Simulation summary

Mg3B6C8 (C2/c) | diffusion Monte Carlo on cohesion (with LDA's fixed nodes, against r²SCAN) | correction by diffusion Monte Carlo to the cohesive energy -0.11 eV per atom
ZrBa$_{4}$N$_{4}$ (P$\bar{1}$) | diffusion Monte Carlo on cohesion (with LDA's fixed nodes, against r²SCAN) | correction by diffusion Monte Carlo to the cohesive energy -0.08 eV per atom
scheelite-type potassium periodate | diffusion Monte Carlo on cohesion (with LDA's fixed nodes, against r²SCAN) | correction by diffusion Monte Carlo to the cohesive energy -0.08 eV per atom
Be$_{4}$P$_{2}$Te (P4$_{2}$/nmc) | diffusion Monte Carlo on cohesion (with LDA's fixed nodes, against r²SCAN+rVV10) | correction by diffusion Monte Carlo to the cohesive energy -0.37 eV per atom